Computed values

crystal	symmetry	case	method	volumetric strain [%]
C$_6$H$_{12}$N$_3$OP	R3m	P = 4 GPa	HSE06+D3	-14.00
Bi8Te3	R-3m	at 6 GPa	r2SCAN meta-GGA	-12.38
TaWMo$_2$C$_4$	P3m1	P = 3 GPa	r2SCAN meta-GGA	-0.836